First-principles data

r2SCAN+rVV10 run on FeMnXeF₈ (space group P2/m, #10) finished: conventional cell volume = 189.8 Å³, number of formula units Z = 1
DFT-r2SCAN run on Ta₄Ba₅O₁₅ (space group P3̄m1, #164) finished: unit cell volume = 345.1 Å³, number of atoms in the cell = 24
DFT-PBE run on PbCsClI₂ (space group Pmmm, #47) finished: unit cell volume (5 atoms) = 228.0 Å³
SOGGA run on GaAlZn₂Au₄La₂ (space group C222, #21) finished: volume of the conventional unit cell = 404.6 Å³, number of formula units Z = 2, volume per atom = 20.23 Å³
r2SCAN+rVV10 run on MgLiSbO₄ (space group P4₁22, #91) finished: conventional cell volume (Z = 4) = 312.5 Å³
DFT-r2SCAN run on In₄NP₂As (space group Pm, #6) finished: unit cell volume (8 atoms) = 187.5 Å³, volume per atom = 23.43 Å³
rev-vdW-DF2 run on SnGe₃SSe₃ (space group Pm, #6) finished: unit cell volume (8 atoms) = 190.1 Å³, volume per atom = 23.77 Å³
Stillinger-Weber (force field) run on Hg6S3Se2Te (space group P3m1) finished: unit cell volume = 328.0 Å³, number of formula units Z = 1
DFT-PBEsol run on ZnCdO₂ (space group Pmmm, #47) finished: cell volume = 137.0 Å³, number of formula units Z = 3
DFT-r2SCAN run on In₂IrSr (space group Cmcm, #63) finished: cell volume V (16 atoms) = 388.3 Å³
MACE-MPA-0 (machine-learned potential) run on Al₃Pt₂Sr₂ (space group C2/m, #12) finished: unit cell volume = 315.2 Å³, number of atoms in the cell = 14
PET-OMat-S (machine-learned potential) run on SrAu2AgAl2 (space group P-3m1) finished: unit-cell volume = 129.5 Å³, number of formula units Z = 1, volume per atom = 21.58 Å³
DFT-r2SCAN run on Zr4Co2As5 (space group P-3m1) finished: volume of the conventional unit cell (Z = 1) = 206.1 Å³, volume per atom = 18.74 Å³
rVV10 run on ZrS3 (space group P21/m) finished: unit cell volume (Z = 2) = 171.1 Å³
DFT-PBE run on RuAl2 (space group Fddd) finished: unit cell volume = 337.2 Å³, number of formula units Z = 8
DFT-r2SCAN run on SnAg₄Mg (space group F4̄3m, #216) finished: unit cell volume (24 atoms) = 469.3 Å³
r2SCAN+D3(BJ) run on matlockite-type bismuth oxyiodide finished: cell volume (6 atoms) = 147.6 Å³
r2SCAN+rVV10 run on InZnFe₄Ti₆ (space group I4/mmm, #139) finished: volume of the unit cell = 336.6 Å³, number of atoms in the cell = 24, volume per atom = 14.03 Å³
DFT-PBEsol run on InSe (indium monoselenide) (space group I4/mcm, #140) finished: cell volume V (Z = 8) = 422.8 Å³
DFT (LDA) run on HgMgO₂ (space group R3̄m, #166) finished: unit cell volume (hexagonal axes) = 153.1 Å³, number of formula units Z = 3
DFT-r2SCAN run on RbNdTa2O6 (space group P1) finished: conventional cell volume (80 atoms) = 1354 Å³, volume per atom = 16.92 Å³
r2SCAN+rVV10 run on Au₂CSe (space group P1̄, #2) finished: volume of the conventional unit cell = 1449 Å³, number of atoms in the cell = 80
EAM (force field) run on Au3Cu (space group Pm-3m) finished: unit cell volume (Z = 1) = 61.21 Å³
DFT-PBEsol run on Pb2CaFeO4 (space group Pmmm) finished: volume of the unit cell = 122.4 Å³, number of atoms in the cell = 8, volume per atom = 15.30 Å³
DFT-HSE06 run on Ni₂W (space group Immm, #71) finished: cell volume (6 atoms) = 72.08 Å³
vdW-DF-cx run on NaNbTe2 (space group P-6m2) finished: conventional cell volume = 102.7 Å³, number of formula units Z = 1
MACE-MPA-0 (machine-learned potential) run on SnCo₂La₂Si (space group P4mm, #99) finished: unit cell volume (6 atoms) = 130.7 Å³
r2SCAN+rVV10 run on Bi₃Sc₄Te (space group Cmmm, #65) finished: conventional cell volume (Z = 2) = 422.4 Å³, volume per atom = 26.40 Å³
DFT-HSE06 run on Al₃In₄N₇ (space group R3m, #160) finished: unit cell volume (hexagonal axes, 42 atoms) = 555.7 Å³
DFT-PBE run on L12 Pt₃Sc (space group Pm3̄m, #221) finished: unit cell volume (4 atoms) = 64.28 Å³, volume per atom = 16.07 Å³
GAM run on MnAgTl2Te4 (space group I-42m) finished: conventional cell volume (16 atoms) = 642.4 Å³
DFT-r2SCAN run on Al₃NiZr₂ (space group R3̄m, #166) finished: unit cell volume (hexagonal axes) = 298.6 Å³, number of formula units Z = 3, volume per atom = 16.59 Å³